- Al6 Be8 Mg3 N16 Si2 (space group P-3m1): r²SCAN volume of the conventional unit cell 312.6 Å³, number of formula units Z 1
- Br3 C2 N1 S2 (space group P-1): r2SCAN+D4 unit cell volume 377.0 Å³, number of formula units Z 2
- Ag4 In2 Sb1 Sn1 (space group Pm): HSE conventional cell volume (8 atoms) 177.8 Å³
- AgCoAsCl (space group R3m): GGA-PBEsol volume of the unit cell (hexagonal axes) 203.1 Å³, number of formula units Z 3
- C2 Si1 Ti2 V1 (space group P63mc): N12 unit-cell volume 131.3 Å³, number of atoms in the cell 12
- Br2 Cl4 Cs2 Te1 (space group I4/mmm): GGA-PBEsol unit cell volume (18 atoms) 593.8 Å³, volume per atom 32.99 Å³
- Al1 Hg2 Li1 Se4 (space group I-4): optB88-vdW cell volume V 428.1 Å³, number of atoms in the cell 16, volume per atom 26.76 Å³
- Cs2 O3 Sn2 (space group Pmn21): r2SCAN+rVV10 volume of the conventional unit cell (14 atoms) 370.6 Å³